Computed values

Q: What does r2SCAN meta-GGA give for SmTl3 (Pm-3m)?
A: The electric field gradient V_zz at Sm is 0.00 ×10²¹ V/m², the electric field gradient V_zz at Tl is 29.1 ×10²¹ V/m² and the Tl-site field-gradient asymmetry parameter is 0.00.

Q: What does r2SCAN meta-GGA give for SrIrPdGa2 (P4/nmm)?
A: The electric field gradient V_zz at Sr is 2.13 ×10²¹ V/m², the Sr-site field-gradient asymmetry parameter is 0.00, the absolute value of the nuclear quadrupole coupling constant of strontium is 15.7 MHz, the highest nuclear quadrupole resonance frequency of strontium is 2.62 MHz, the electric field gradient V_zz at Pd is 7.78 ×10²¹ V/m² and the Pd-site field-gradient asymmetry parameter is 0.00.

Task: estimate the r2SCAN meta-GGA result for SrPd4P2 (Cmmm).
Answer: electric field gradient V_zz at Sr -3.80 ×10²¹ V/m², Sr-site field-gradient asymmetry parameter 0.25, absolute value of the nuclear quadrupole coupling constant of strontium 28.0 MHz, highest nuclear quadrupole resonance frequency of strontium 4.65 MHz, electric field gradient V_zz at P 6.96 ×10²¹ V/m² and P-site field-gradient asymmetry parameter 0.10

Q: What does r2SCAN meta-GGA give for VCrB (Pnma)?
A: The electric field gradient V_zz at V is 0.74 ×10²¹ V/m², the V-site field-gradient asymmetry parameter is 0.21, the absolute value of the nuclear quadrupole coupling constant of vanadium is 0.932 MHz, the highest nuclear quadrupole resonance frequency of vanadium is 0.199 MHz, the electric field gradient V_zz at Cr is 2.37 ×10²¹ V/m² and the Cr-site field-gradient asymmetry parameter is 0.68.

Q: What does r²SCAN+rVV10 give for C10H16BrN2S4Sb (P-1)?
A: The electric field gradient V_zz at Sb is -18.0 ×10²¹ V/m², the Sb-site field-gradient asymmetry parameter is 0.11, the absolute value of the nuclear quadrupole coupling constant of antimony is 236 MHz, the highest nuclear quadrupole resonance frequency of antimony is 70.7 MHz, the electric field gradient V_zz at Br is 23.8 ×10²¹ V/m² and the Br-site field-gradient asymmetry parameter is 0.06.

Q: What does r2SCAN meta-GGA give for RaZnAm2O5 (I4/mcm)?
A: The electric field gradient V_zz at Ra is -15.3 ×10²¹ V/m², the Ra-site field-gradient asymmetry parameter is 0.55, the electric field gradient V_zz at Zn is -6.16 ×10²¹ V/m², the Zn-site field-gradient asymmetry parameter is 0.26, the absolute value of the nuclear quadrupole coupling constant of zinc is 18.2 MHz and the highest nuclear quadrupole resonance frequency of zinc is 5.38 MHz.

Q: What does r²SCAN+rVV10 give for Ba6SeS5 (C2/m)?
A: The electric field gradient V_zz at Se is -0.075 ×10²¹ V/m² and the Se-site field-gradient asymmetry parameter is 0.46.

Q: What does r²SCAN+rVV10 give for C6H16Cl2N2 (P21/c)?
A: The electric field gradient V_zz at N is 1.97 ×10²¹ V/m², the N-site field-gradient asymmetry parameter is 0.07, the absolute value of the nuclear quadrupole coupling constant of nitrogen is 0.973 MHz, the highest nuclear quadrupole resonance frequency of nitrogen is 0.745 MHz, the electric field gradient V_zz at Cl is -1.86 ×10²¹ V/m² and the Cl-site field-gradient asymmetry parameter is 0.78.